DFT results

Task: estimate the r2SCAN meta-GGA result for Au6AgSr2Ge (C2/m, monoclinic).
Answer: plasma energy 3.76 eV, root-mean-square Fermi velocity 6.49 ×10⁵ m/s, ρ·λ 23.9 ×10⁻¹⁶ Ω m², ωp,min 2.71 eV, maximum plasma frequency 4.46 eV and resistivity–mean free path product along the best axis 17.4 ×10⁻¹⁶ Ω m²

Q: What does r2SCAN meta-GGA give for Pd3NiLa2Sb4 (P-4m2, tetragonal)?
A: The atomic volume is 22.4 Å^3/atom.

Task: estimate the GGA-PBEsol result for Ba2MnB2O6 (R-3m) (remark: not the ground state).
Answer: maximum site-projected spin moment 4.457 μB, magnetocrystalline anisotropy per atom (positive favours an easy axis over an easy plane) 0.005 meV/atom, magnetocrystalline anisotropy energy density (positive for an easy axis) 0.058 MJ/m³ and local orbital moment on the most magnetic species 0.001 μB

Task: estimate the HSE06 hybrid DFT result for GdRb3I6 (C2, monoclinic).
Answer: calculated min. direct gap 4.40 eV and bandgap calculated with spin–orbit coupling (SOC) 3.92 eV

Q: What does r2SCAN + spin-orbit coupling give for Mo2SeS3 (P3m1) (remark: The undoped crystal's own electrons and holes change the coefficient by 10 μV/K or more up to 10¹⁹ per cm³ at 900 K, and the second set's often at heavier doping and lower temperature too. Those values hang on the gap, and on giving electrons and holes the same relaxation time. r2SCAN usually makes a gap too narrow. HSE06 gives these bands a gap of 1.16 eV)?
A: The undoped a-axis Seebeck coefficient at 600 K is -199 μV K⁻¹, the undoped a-axis Seebeck coefficient at 900 K is -116 μV K⁻¹ and the intrinsic c-axis thermopower at 600 K is 468 μV K⁻¹.

Q: What does r2SCAN+rVV10 give for Y6Si2BiTe3 (C2/m)?
A: The Y 4d PDOS at EF (states/eV/Y atom) is 0.34, the Si 3p PDOS at EF (states/eV/Si atom) is 0.066, the Bi 6s PDOS at EF (states/eV/Bi atom) is 0.001, the Bi 6p PDOS at EF (states/eV/Bi atom) is 0.071, the Te 5s PDOS at EF (states/eV/Te atom) is 0.001 and the Te 5p PDOS at EF (states/eV/Te atom) is 0.046.

Experimentally, KOH (α, P21/m) has a density of 2.12 g/cm³ (298 K).
Task: estimate the GGA-PBEsol result for caustic potash (R3m, rhombohedral).
Answer: crystallographic density Dx 2.128 g/cm^3, average distance from each atom to its closest neighbor 1.493 angstrom, unit cell dimension a 4.242 angstrom and mean distance between the potassium site and the 6 closest atoms 2.625 angstrom

Q: What does r2SCAN meta-GGA give for Zn8PdNi3 (Pm-3m, cubic) (remark: doubtful)?
A: The DOS near EF (about ±0.4 eV) is 0.378 states/eV per atom.

Q: What does r2SCAN+D3(BJ) give for BeMg3S2Se2 (R3m, rhombohedral)?
A: The minimum optical phonon frequency ω_min at the Γ point (imaginary modes negative) is 38.12 cm⁻¹, the direction-averaged optical dielectric constant is 4.316, the n_avg (long-wavelength limit, mean over directions) is 2.078 and the birefringence n∥ − n⊥ relative to the optic axis is -0.019.

Q: What does r2SCAN + spin-orbit coupling give for Pt2NiFe5 (Pbam, orthorhombic)?
A: The spin-only saturation magnetization μ₀M_s is 1.85 T.

Task: estimate the r2SCAN+rVV10 with HSE06 band edges result for Pnnm NiSb2(010) on Pnma CaSc2O4(001) (remark: this method failed a lab check: a barrier's change between two metals on one substrate).
Answer: Ec − EF at the interface 2.25 eV and EF − Ev at the interface 2.94 eV

Q: What does r2SCAN+rVV10 and r2SCAN give for MgAl2Se2S2 (R-3m)?
A: The Froehlich coupling parameter of the electron polaron is 0.997, the electron polaron binding energy is 45 meV, the m*_pol (electron) is 0.54 m_e, the Fröhlich α (holes) is 2.53, the h⁺ polaron binding energy is 120 meV and the average energy of the polar longitudinal-optic modes is 45 meV.

Task: estimate the PBEsol+DMFT at 600 K with a fixed double counting, paramagnetic result for Ta4TiSe2S6 (P6_3/mmc, hexagonal) (double counting: fixed, bands: pbesol, kelvin: 600).
Answer: Eg (DMFT, paramagnetic) 0.0 eV, DMFT quasiparticle mass enhancement m*/mb 1.90, linear specific-heat coefficient γ (DMFT, per f.u.) 18.6 mJ/(mol K²), largest long-lived local moment of the paramagnet along a single axis from dynamical mean-field theory 0.72 μB and largest equal-time local moment ⟨m_z²⟩^(1/2) from dynamical mean-field theory (DMFT) 1.58 μB

Q: What does r2SCAN meta-GGA give for ZrNiPd (C2/m)?
A: The λ_dip (reflectance) is 570 nm and the reflectivity at the dip is 41 %.

Q: What does HSE06 hybrid DFT give for purple plague (gold dialuminide) (Fm-3m, cubic) (+4.5% shear deformation between [001] and [110])?
A: The DOS near EF (about ±0.2 eV) is 0.258 states/eV per atom and the ⟨vF⟩ is 12.39 10⁵ m/s.

Q: What does r2SCAN meta-GGA give for Bi4Ni4Zr3 (I-42m, tetragonal) (calculated at 600 K)?
A: The lattice contribution to the thermal conductivity is 3.1 W/(m·K), the isotopically pure κph is 3.1 W/(m·K), the lattice thermal conductivity including grain-boundary scattering (100 nm grains) is 2.0 W/(m·K), the lattice thermal diffusivity (D_lat) is 1.6 mm²/s, the volumetric heat capacity at constant volume is 1.91 MJ/(m³ K) and the heat-capacity-weighted anharmonic linewidth-to-frequency ratio in percent is 1.4.

Q: What does r2SCAN+D3(BJ) give for C23H11F5Te2S2 (P-1, triclinic)?
A: The bulk elastic modulus is 10 GPa.

Q: What does r2SCAN meta-GGA give for molybdenum diboride (P6_3/mmc, hexagonal)?
A: The zz component of the Mo electric-field-gradient tensor in its principal axis system is -4.45 ×10²¹ V/m², the EFG asymmetry parameter η at the Mo site is 0.00, the abs(CQ) for Mo is 2.37 MHz and the highest Mo NQR frequency is 0.710 MHz.

Q: What does r2SCAN+rVV10 give for HoICl2 (C2/m, monoclinic)?
A: The average Bader volume of Ho is 15.3 Å3, the average Bader volume of I is 51.1 Å3 and the average Bader volume of Cl is 33.3 Å3.

Q: What does TM give for AlW5Ti6 (Immm, orthorhombic) (+3% strain applied along the [100] axis)?
A: The DOS near EF (about ±0.4 eV) is 1.115 states/eV per atom.

Task: estimate the WC result for Rb2KTeH (P4/mmm) (+1% uniaxial strain along [100]).
Answer: atomic volume 32.9 Å^3/atom

Q: What does r2SCAN+rVV10 with HSE06 band edges give for Se_i in Zn2HgSe3 (Cc, monoclinic) (growth conditions giving the lowest defect formation energy)?
A: The ΔEf(q = +2) with the Fermi energy at the VBM is 1.66 eV, the ΔEf(q = +1) with the Fermi energy at the VBM is 1.70 eV, the ΔEf(q = 0) with the Fermi energy at the VBM is 2.08 eV and the ΔEf(q = -1) with the Fermi energy at the VBM is 4.33 eV.

Task: estimate the SevenNet-0 (machine-learned potential) result for Hf2GaAs3 (P-4m2).
Answer: bulk elastic modulus 108 GPa

Task: estimate the GGA-PBEsol result for magnesium germanium nitride (R-3m, rhombohedral) (+0.5% strain applied along the [11-20] axis).
Answer: mean ε_trans -0.094 %

Task: estimate the r2SCAN meta-GGA result for a (11-20)-oriented ScLuLa2O6 surface (P-6m2, hexagonal) (thickness t = 5.6 Å).
Answer: surface energy σ 1.13 J/m^2

Q: What does r2SCAN+D3(BJ) give for the (001) surface of K2CdSnS4 (I-42m) (10.1 Å film)?
A: The surface ionization potential is 6.07 eV.

Q: What does r2SCAN meta-GGA give for a (100)-oriented ZnCdGe2Sb4 surface (I-4, tetragonal)?
A: The surface ionization potential is 4.67 eV.

Q: What does r2SCAN meta-GGA give for Cr2SmB6 (Immm, orthorhombic)?
A: The ρ × λ (worst axis) is 22.3 ×10⁻¹⁶ Ω m².

Q: What does r2SCAN meta-GGA give for Eu2SmLiO4 (Pnma, orthorhombic)?
A: The zz component of the Li electric-field-gradient tensor in its principal axis system is 0.06 ×10²¹ V/m², the EFG asymmetry parameter η at the Li site is 0.69, the abs(CQ) for Li is 0.057 MHz and the highest Li NQR frequency is 0.031 MHz.

Q: What does r2SCAN meta-GGA give for AlZnCuCa (R3m, rhombohedral)?
A: The plasma energy is 5.56 eV, the root-mean-square Fermi velocity is 7.89 ×10⁵ m/s, the ρ·λ is 13.7 ×10⁻¹⁶ Ω m², the ωp,min is 3.63 eV, the maximum plasma frequency is 6.31 eV and the resistivity–mean free path product along the best axis is 11.2 ×10⁻¹⁶ Ω m².

Task: estimate the HSE06 + spin-orbit coupling result for valence-band holes in SnBa (Cmcm, orthorhombic).
Answer: absolute Seebeck coefficient S(T = 300 K) at doping level N = 1e+18 cm⁻³ -3 μV K⁻¹, absolute Seebeck coefficient S(T = 300 K) at doping level N = 1e+19 cm⁻³ -3 μV K⁻¹, absolute Seebeck coefficient S(T = 300 K) at doping level N = 1e+20 cm⁻³ -2 μV K⁻¹ and absolute Seebeck coefficient S(T = 300 K) at doping level N = 1e+21 cm⁻³ 6 μV K⁻¹

Task: estimate the r2SCAN with HSE06 band edges result for largely disordered BeTl on amorphous Al2O3 (remark: a learned potential made the glass; doubtful).
Answer: EF − Ev at the interface 4.481 eV